Calculated properties

Crystal, Space group, Method, Remark, Result
AgAuV₂S₄, P3̄m1, r2SCAN shifted to the HSE06 gap, -, calculated absorption onset relative to the band gap 0.01 eV; photon energy hν at the 10 per micron onset of direct absorption 0.93 eV; α_direct at λ = 589 nm 35 per μm; ideal solar conversion efficiency of a 0.5 micron thick PV cell without phonon-assisted absorption 2.6 %
CuMn2Fe3(PO4)6, P1, r2SCAN+U shifted to the HSE06 gap, -, calculated absorption onset relative to the band gap 0.09 eV; photon energy hν at the 10 per micron onset of direct absorption 2.11 eV; α_direct at λ = 589 nm 9.5 per μm; ideal solar conversion efficiency of a 0.5 micron thick PV cell without phonon-assisted absorption 28.4 %
Ca₄GeSi, R3̄m, r2SCAN shifted to the HSE06 gap, -, calculated absorption onset relative to the band gap 0.01 eV; photon energy hν at the 10 per micron onset of direct absorption 1.37 eV; α_direct at λ = 589 nm 18 per μm; ideal solar conversion efficiency of a 0.5 micron thick PV cell without phonon-assisted absorption 31.3 %
Na₂FeTcF₈, Cmmm, r2SCAN+U shifted to the HSE06 gap, -, calculated absorption onset relative to the band gap 1.36 eV; photon energy hν at the 10 per micron onset of direct absorption 3.69 eV; α_direct at λ = 589 nm 0.00 per μm; ideal solar conversion efficiency of a 0.5 micron thick PV cell without phonon-assisted absorption 0.5 %
SrCa₂AsN, P4/mmm, r2SCAN shifted to the HSE06 gap, -, calculated absorption onset relative to the band gap 0.07 eV; photon energy hν at the 10 per micron onset of direct absorption 2.48 eV; α_direct at λ = 589 nm 4.2 per μm; ideal solar conversion efficiency of a 0.5 micron thick PV cell without phonon-assisted absorption 28.2 %
CeSe₂Br₂, P1̄, r2SCAN+rVV10 shifted to the HSE06 gap, -, calculated absorption onset relative to the band gap 0.17 eV; photon energy hν at the 10 per micron onset of direct absorption 1.78 eV; α_direct at λ = 589 nm 15 per μm; ideal solar conversion efficiency of a 0.5 micron thick PV cell without phonon-assisted absorption 26.9 %
Cd₂Co₃O₈, P1̄, r2SCAN+U shifted to the HSE06 gap, -, calculated absorption onset relative to the band gap 0.11 eV; photon energy hν at the 10 per micron onset of direct absorption 2.58 eV; α_direct at λ = 589 nm 0.00 per μm; ideal solar conversion efficiency of a 0.5 micron thick PV cell without phonon-assisted absorption 12.9 %
barium hexafluoroiridate(IV), R3̄, r2SCAN shifted to the HSE06 gap, -, calculated absorption onset relative to the band gap 0.09 eV; photon energy hν at the 10 per micron onset of direct absorption 5.32 eV; α_direct at λ = 589 nm 0.00 per μm; ideal solar conversion efficiency of a 0.5 micron thick PV cell without phonon-assisted absorption 4.7 %
PuOSe, P4/nmm, r2SCAN shifted to the HSE06 gap, -, calculated absorption onset relative to the band gap 0.23 eV; photon energy hν at the 10 per micron onset of direct absorption 0.76 eV; α_direct at λ = 589 nm 35 per μm; ideal solar conversion efficiency of a 0.5 micron thick PV cell without phonon-assisted absorption 7.4 %
BaCu₂S₂, Pnma, r2SCAN shifted to the HSE06 gap, -, calculated absorption onset relative to the band gap 0.12 eV; photon energy hν at the 10 per micron onset of direct absorption 2.91 eV; α_direct at λ = 589 nm 0.39 per μm; ideal solar conversion efficiency of a 0.5 micron thick PV cell without phonon-assisted absorption 18.3 %
C₁₂H₃₆I₄O₆S₆Zn, R3̄, r2SCAN+rVV10 shifted to the HSE06 gap, -, calculated absorption onset relative to the band gap 0.00 eV; photon energy hν at the 10 per micron onset of direct absorption 2.49 eV; α_direct at λ = 589 nm 0.00 per μm
Na₆NiO₄, Cc, r2SCAN+U shifted to the HSE06 gap, -, calculated absorption onset relative to the band gap 0.18 eV; photon energy hν at the 10 per micron onset of direct absorption 3.91 eV; α_direct at λ = 589 nm 0.00 per μm; ideal solar conversion efficiency of a 0.5 micron thick PV cell without phonon-assisted absorption 11.9 %
FrFe₂Te₃, Cmcm, r2SCAN+rVV10 shifted to the HSE06 gap, -, calculated absorption onset relative to the band gap 0.12 eV; photon energy hν at the 10 per micron onset of direct absorption 1.84 eV; α_direct at λ = 589 nm 29 per μm; ideal solar conversion efficiency of a 0.5 micron thick PV cell without phonon-assisted absorption 27.8 %
BaCu₂Te₂, Fddd, r2SCAN+rVV10 shifted to the HSE06 gap, -, calculated absorption onset relative to the band gap 0.38 eV; photon energy hν at the 10 per micron onset of direct absorption 2.14 eV; α_direct at λ = 589 nm 9.2 per μm; ideal solar conversion efficiency of a 0.5 micron thick PV cell without phonon-assisted absorption 21.0 %
RbFeSeS, Immm, r2SCAN+rVV10 shifted to the HSE06 gap, -, calculated absorption onset relative to the band gap 0.23 eV; photon energy hν at the 10 per micron onset of direct absorption 2.74 eV; α_direct at λ = 589 nm 0.00 per μm; ideal solar conversion efficiency of a 0.5 micron thick PV cell without phonon-assisted absorption 11.1 %
CuFeAu₂O₆, C2/c, r2SCAN+U shifted to the HSE06 gap, -, calculated absorption onset relative to the band gap 0.08 eV; photon energy hν at the 10 per micron onset of direct absorption 1.66 eV; α_direct at λ = 589 nm 21 per μm; ideal solar conversion efficiency of a 0.5 micron thick PV cell without phonon-assisted absorption 30.6 %
C₂₀H₁₈N₈NiS₄, P1̄, r2SCAN+rVV10 shifted to the HSE06 gap, -, calculated absorption onset relative to the band gap 0.08 eV; photon energy hν at the 10 per micron onset of direct absorption 2.35 eV; α_direct at λ = 589 nm 0.00 per μm; ideal solar conversion efficiency of a 0.5 micron thick PV cell without phonon-assisted absorption 15.9 %
FrReF₆, R3̄m, r2SCAN shifted to the HSE06 gap, -, calculated absorption onset relative to the band gap 0.10 eV; photon energy hν at the 10 per micron onset of direct absorption 6.29 eV; α_direct at λ = 589 nm 1.4 per μm; ideal solar conversion efficiency of a 0.5 micron thick PV cell without phonon-assisted absorption 4.3 %
SrBiBS₄, P2₁/m, r2SCAN shifted to the HSE06 gap with spin–orbit coupling, -, calculated absorption onset relative to the band gap 0.19 eV; photon energy hν at the 10 per micron onset of direct absorption 2.44 eV; α_direct at λ = 589 nm 0.00 per μm; ideal solar conversion efficiency of a 0.5 micron thick PV cell without phonon-assisted absorption 16.2 %
Sr2Sb2S5, P21/c, r2SCAN+rVV10 shifted to the HSE06 gap, -, calculated absorption onset relative to the band gap 0.02 eV; photon energy hν at the 10 per micron onset of direct absorption 2.91 eV; α_direct at λ = 589 nm 0.00 per μm; ideal solar conversion efficiency of a 0.5 micron thick PV cell without phonon-assisted absorption 9.5 %
Li₃PrPm₂Te₆, C2/m, r2SCAN+rVV10 shifted to the HSE06 gap, 4f levels left out, calculated absorption onset relative to the band gap 1.22 eV; photon energy hν at the 10 per micron onset of direct absorption 2.60 eV; α_direct at λ = 589 nm 0.0061 per μm; ideal solar conversion efficiency of a 0.5 micron thick PV cell without phonon-assisted absorption 5.3 %
CsRbCu₂Se₂, P2₁/m, r2SCAN+rVV10 shifted to the HSE06 gap, -, calculated absorption onset relative to the band gap 0.01 eV; photon energy hν at the 10 per micron onset of direct absorption 2.79 eV; α_direct at λ = 589 nm 0.00 per μm; ideal solar conversion efficiency of a 0.5 micron thick PV cell without phonon-assisted absorption 10.1 %
Cs₂HgSiTe₄, I4̄2m, r2SCAN+rVV10 shifted to the HSE06 gap, -, calculated absorption onset relative to the band gap 0.46 eV; photon energy hν at the 10 per micron onset of direct absorption 2.43 eV; α_direct at λ = 589 nm 1.0 per μm; ideal solar conversion efficiency of a 0.5 micron thick PV cell without phonon-assisted absorption 16.3 %
Cs₃CePm₃S₈, R3̄m, r2SCAN+rVV10 shifted to the HSE06 gap, 4f levels left out, calculated absorption onset relative to the band gap 0.17 eV; photon energy hν at the 10 per micron onset of direct absorption 3.02 eV; α_direct at λ = 589 nm 0.00 per μm; ideal solar conversion efficiency of a 0.5 micron thick PV cell without phonon-assisted absorption 9.5 %
KTlRuO₄, P1̄, r2SCAN+rVV10 shifted to the HSE06 gap, -, calculated absorption onset relative to the band gap 0.10 eV; photon energy hν at the 10 per micron onset of direct absorption 2.36 eV; α_direct at λ = 589 nm 0.00 per μm; ideal solar conversion efficiency of a 0.5 micron thick PV cell without phonon-assisted absorption 15.3 %
marcasite-type osmium ditelluride, -, r2SCAN shifted to the HSE06 gap, -, calculated absorption onset relative to the band gap 0.69 eV; photon energy hν at the 10 per micron onset of direct absorption 1.97 eV; α_direct at λ = 589 nm 16 per μm; ideal solar conversion efficiency of a 0.5 micron thick PV cell without phonon-assisted absorption 15.6 %
ScSi₄B₁₈C, C2/m, r2SCAN shifted to the HSE06 gap, -, calculated absorption onset relative to the band gap 0.28 eV; photon energy hν at the 10 per micron onset of direct absorption 2.42 eV; α_direct at λ = 589 nm 6.5 per μm; ideal solar conversion efficiency of a 0.5 micron thick PV cell without phonon-assisted absorption 20.6 %
LaBi₃Te₆, P2₁/m, r2SCAN+rVV10 shifted to the HSE06 gap, -, calculated absorption onset relative to the band gap 0.19 eV; photon energy hν at the 10 per micron onset of direct absorption 1.80 eV; α_direct at λ = 589 nm 38 per μm; ideal solar conversion efficiency of a 0.5 micron thick PV cell without phonon-assisted absorption 27.2 %
Li₂Sr₃Si₂, Pbcm, r2SCAN shifted to the HSE06 gap, -, calculated absorption onset relative to the band gap 0.46 eV; photon energy hν at the 10 per micron onset of direct absorption 1.44 eV; α_direct at λ = 589 nm 66 per μm; ideal solar conversion efficiency of a 0.5 micron thick PV cell without phonon-assisted absorption 17.1 %
ScSI, Pmmn, r2SCAN+rVV10 shifted to the HSE06 gap, -, calculated absorption onset relative to the band gap 0.22 eV; photon energy hν at the 10 per micron onset of direct absorption 3.31 eV; α_direct at λ = 589 nm 0.00 per μm; ideal solar conversion efficiency of a 0.5 micron thick PV cell without phonon-assisted absorption 6.0 %
Ca₂SnRuO₆, P2₁/c, r2SCAN shifted to the HSE06 gap, -, calculated absorption onset relative to the band gap 0.09 eV; photon energy hν at the 10 per micron onset of direct absorption 2.08 eV; ideal solar conversion efficiency of a 0.5 micron thick PV cell without phonon-assisted absorption 16.5 %
BaCaPb, Pnma, r2SCAN shifted to the HSE06 gap with spin–orbit coupling, -, calculated absorption onset relative to the band gap 0.06 eV; photon energy hν at the 10 per micron onset of direct absorption 1.12 eV; α_direct at λ = 589 nm 54 per μm; ideal solar conversion efficiency of a 0.5 micron thick PV cell without phonon-assisted absorption 10.0 %